{"formula": "YNa₃Br₆", "sg": "#14", "xc": "r2SCAN", "volumetric mass density [g/cm3]": 3.57, "E_hull (compound itself excluded from the hull) [meV atom⁻¹]": 11, "cohesive energy (E_coh) [eV/atom]": 3.47}
{"formula": "Mo₂AlLiO₈", "sg": "#164", "xc": "r2SCAN", "total magnetic moment per atom [μ_B/atom]": 0.00}
{"formula": "Co₂Ag₃Cl₁₀", "sg": "#148", "xc": "r2SCAN+U", "calculated minimum direct band gap [eV]": 0.22}
{"formula": "Ta₂Rb₃NCl₁₀", "sg": "#139", "xc": "G0W0@r2SCAN (with r2SCAN's spin-orbit coupling added)", "calculated minimum direct band gap (G0W0+SOC) [eV]": 5.01, "calculated energy difference between the lowest direct and fundamental quasiparticle gaps (G₀W₀ including spin–orbit coupling) [eV]": 0.02}
{"formula": "Ru₂Fe₄Ti₃Si₃", "sg": "#139", "case": "temperature: 300", "xc": "Boltzmann equation in PET-OMat, on a structure that the potential relaxed and DFT didn't", "average phonon thermal conductivity at 300 K from Boltzmann transport with an ML potential [W/m·K]": 26.34, "lattice thermal conductivity (LTC) along the highest-LTC direction, MLFF-based BTE, 300 K [W/m·K]": 29.51, "lowest principal lattice thermal conductivity (LTC) at 300 K from a phonon BTE calculation with a machine learning potential (MLP) [W/m·K]": 20.01, "ratio of maximum to minimum directional lattice thermal conductivity at 300 K from the Boltzmann transport equation with a machine learning interatomic potential": 1.47, "average isotopically pure lattice thermal conductivity at 300 K (BTE, machine-learning potential) [W/m·K]": 29.79, "mean ratio of phonon linewidth to phonon frequency at 300 K from the Boltzmann equation with MLIP force constants [%]": 0.3}
{"formula": "CoCuKS₃", "sg": "#63", "xc": "the learned potential PET-OMATPES, at its own relaxed structure and not DFT's", "mean atomic volume of the MLFF-optimized structure [A^3/atom]": 18.82, "ML-potential energy of formation for structures optimised with the same potential [eV/atom]": -0.581, "MLIP energy above competing phases (MLIP-relaxed structures) [meV atom⁻¹]": 136}
{"formula": "IrMnSr₂O₆", "sg": "#87", "xc": "r2SCAN+U", "maximum on-site magnetic moment [μ_B]": 3.37, "saturation magnetization [T]": 0.19, "magnitude of the spin polarisation of the Fermi-level density of states [%]": 100}
{"formula": "FeK₃IF₅", "sg": "#83", "xc": "r2SCAN+U", "atomic volume [A^3/atom]": 21.9}
{"formula": "Tl2Bi2Te3Se", "sg": "Cm", "xc": "PBEsol", "B_0 [GPa]": 36}
{"formula": "MnSeO3", "sg": "P-31m", "case": "double counting: following, kelvin: 600", "xc": "PBEsol+DMFT at 600 K, paramagnetic", "DMFT band gap in the paramagnetic phase [eV]": 4.5, "largest long-time local moment (z component, paramagnetic DMFT) [μ_B]": 4.8, "largest equal-time local moment along one axis in DMFT [μ_B]": 4.85}
{"formula": "Ag₂HoSi₂", "sg": "#139", "xc": "PBEsol", "volumetric mass density [g/cm3]": 8.20, "total density of states (TDOS) at E_F [per eV per atom]": 0.20}
{"formula": "PtPdLi₂", "sg": "#187", "xc": "r2SCAN+rVV10", "max. eigenvalue of the ω_p tensor [eV]": 7.84, "ħω_p,max − ħω_p,min [eV]": 4.42}